DFT results

crystal & space group & system & functional & 900 K Seebeck coefficient when doped to 1e+18 carriers per cubic centimeter [uV/K] & 900 K Seebeck coefficient when doped to 1e+19 carriers per cubic centimeter [uV/K] & 900 K Seebeck coefficient when doped to 1e+20 carriers per cubic centimeter [uV/K] & 900 K Seebeck coefficient when doped to 1e+21 carriers per cubic centimeter [uV/K] \\
\hline
Ba6TeSe3S2 & C2/m & holes & r2SCAN+SOC & 631 & 433 & 244 & 101 \\